First-principles data

[DFT-PBEsol] α-PbO2 [Pbcn]: cell volume V (12 atoms) = 164.8 Å³, volume per atom = 13.73 Å³
[DFT-r2SCAN] Pr2AuP3 [Pnma]: volume of the unit cell = 537.8 Å³, number of atoms in the cell = 24
[DFT-PBE] TaAl12 [Im-3]: cell volume = 450.9 Å³, number of formula units Z = 2
[DFT-r2SCAN] V4ZnSi7 [C2/c]: unit cell volume = 610.6 Å³, number of atoms in the cell = 48
[r2SCAN+rVV10] Fr2Na3Br5 [C2/m]: unit cell volume (20 atoms) = 700.8 Å³, volume per atom = 35.04 Å³
[PBE+D3(BJ)] CuAu-ordered InGaSb2 [P-4m2]: unit-cell volume = 127.5 Å³, number of formula units Z = 1, volume per atom = 31.87 Å³
[DFT-r2SCAN] Mo4Cr3WMn4Si4 [P-43m]: unit-cell volume (16 atoms) = 200.5 Å³
[DFT-PBEsol] Pb2Ir2O5 [P4/mmm]: conventional cell volume (Z = 1) = 123.5 Å³
[DFT-r2SCAN] CaMgPt2 [P63/mmc]: unit cell volume = 155.8 Å³, number of formula units Z = 2
[PET-OMat-S (machine-learned potential)] ScMn5 [F-43m] (remark: not the ground state): cell volume (Z = 4) = 308.1 Å³
[DFT (LDA)] CaAu3Si [I4mm]: unit-cell volume (10 atoms) = 192.2 Å³
[DFT-HSE06] ZnHfN2 [P3m1]: unit cell volume = 48.40 Å³, number of atoms in the cell = 4
[DFT-PBEsol] BaPtAl6 [P4/mmm]: volume of the unit cell = 163.1 Å³, number of atoms in the cell = 8
[DFT-r2SCAN] V3Re [Fm-3m]: unit cell volume = 215.2 Å³, number of atoms in the cell = 16, volume per atom = 13.45 Å³
[r2SCAN+rVV10] Cs2LiYbI6 [Fm-3m]: volume of the conventional unit cell = 1648 Å³, number of atoms in the cell = 40, volume per atom = 41.19 Å³
[PBE+D3(BJ)] orthorhombic ZnGeN2 [Pna2_1]: conventional cell volume (16 atoms) = 185.5 Å³, volume per atom = 11.59 Å³
[PET-OMat-S (machine-learned potential)] TaWN2 [P-6m2]: volume of the unit cell = 42.77 Å³, number of atoms in the cell = 4, volume per atom = 10.69 Å³
[r2SCAN+rVV10] Sc2Zr2O [Fd-3m]: unit-cell volume = 822.0 Å³, number of atoms in the cell = 40
[r2SCAN+rVV10] NaAgTiF6 [P312]: cell volume V = 120.3 Å³, number of atoms in the cell = 9
[DFT-PBEsol] AgBiS [P1]: conventional cell volume = 149.5 Å³, number of atoms in the cell = 6
[PET-OMAD-S (machine-learned potential)] Cd2Mg8Se3STe6 [Pm]: volume of the conventional unit cell (20 atoms) = 602.6 Å³, volume per atom = 30.13 Å³
[r2SCAN+U] CsPuHCl6 [P1]: volume of the unit cell (Z = 1) = 301.2 Å³, volume per atom = 33.47 Å³
[DFT-PBE] NbN [Fm-3m]: unit cell volume = 87.22 Å³, number of formula units Z = 4
[PET-OMat-S+D3(BJ) (machine-learned potential)] In3GaSe4 [P21/m]: unit cell volume = 451.3 Å³, number of atoms in the cell = 16
[BLYP] MnFePtGa [F-43m]: unit-cell volume (Z = 4) = 225.8 Å³
[DFT-PBEsol] YRu3AlP [P-6m2]: unit-cell volume = 95.17 Å³, number of formula units Z = 1
[PBE+U] Li4Ag2V3F18 [C2/m]: volume of the unit cell (54 atoms) = 777.1 Å³
[DFT-r2SCAN] NaSbSe2 [R-3m]: unit-cell volume (hexagonal axes) = 310.1 Å³, number of formula units Z = 3, volume per atom = 25.84 Å³
[PET-OMat-S (machine-learned potential)] Sr4Ag [Pm-3m]: conventional cell volume = 247.3 Å³, number of atoms in the cell = 5, volume per atom = 49.46 Å³
[PET-MAD-S 1.6 (machine-learned potential)] NbW2Al6 [C222]: unit cell volume (Z = 2) = 280.7 Å³
[DFT (LDA)] NaBi2 [Fd-3m]: cell volume V (24 atoms) = 791.6 Å³, volume per atom = 32.98 Å³
[r2SCAN+D3(BJ)] W3TaS2Se4Te2 [P3m1]: unit cell volume (Z = 2) = 512.8 Å³